DFT (r2SCAN) predicts that SnPb4Se5 (R-3m, rhombohedral) has a unit cell volume (hexagonal axes) of 871.5 Å³, a number of atoms in the cell of 30 and a volume per atom of 29.05 Å³.
r²SCAN+rVV10 gives BiLi2SbSe4 (Imma, orthorhombic) a unit cell volume (32 atoms) of 750.1 Å³ and a volume per atom of 23.44 Å³.